Simulation summary

Q: What does r2SCAN give for the 193Ir Mössbauer spectrum of PaIrAl5 (P4/mmm)?
A: The Ir isomer shift δ (vs. Ir metal) is 0.73 mm/s.

Q: What does r2SCAN give for iridium-193 Mössbauer spectra of Ba1 In9 Ir2 (#191)?
A: The Ir isomer shift δ (vs. Ir metal) is -0.53 mm/s.

Task: estimate the r2SCAN result for the 193Ir Mössbauer spectrum of Fe3Ir2 (C2/m).
Answer: Ir isomer shift δ (vs. Ir metal) 0.78 mm/s

Task: estimate the r2SCAN result for iridium-193 Mössbauer spectra of Ir1 Se4 Y5 (#139).
Answer: Ir isomer shift δ (vs. Ir metal) 3.13 mm/s

Task: estimate the r2SCAN result for iridium-193 Mössbauer spectra of Ir1 Mn4 Ta1 (#216).
Answer: Ir isomer shift δ (vs. Ir metal) 0.20 mm/s

Q: What does r2SCAN give for iridium-193 Mössbauer spectra of Ir1 Na4 O6 Sb1 (#5)?
A: The Ir isomer shift δ (vs. Ir metal) is -2.15 mm/s.

Task: estimate the r2SCAN result for iridium-193 Mössbauer spectra of Ir2 Ni1 (#63).
Answer: Ir isomer shift δ (vs. Ir metal) 0.41 mm/s

Q: What does r2SCAN give for iridium-193 Mössbauer spectra of Ir1 Pt1 V1 Zn1 (#99)?
A: The Ir isomer shift δ (vs. Ir metal) is 0.74 mm/s.